DFT results

* A15 Mo3Ge: r2SCAN unit cell volume (8 atoms) 120.6 Å³, volume per atom 15.07 Å³
* RuTaO5 (P2_1/c): r²SCAN+rVV10 cell volume 320.3 Å³, number of formula units Z 4